Li6Al2Si in P-3m1, No. 164 was studied in DFT-r2SCAN, where its magnetization M equals 0.00 μB/atom.
Migration of the Al interstitial in zincblende BAs (q = +1) was studied in RPA+ on HSE06's orbitals (remark: In r2SCAN a form with the displaced host atom further from the guest, or the host further rearranged, lies up to 0.7 eV below the lowest compact form; this method missed its lab check), where its E_mig for diffusion in three dimensions equals 0.92 eV.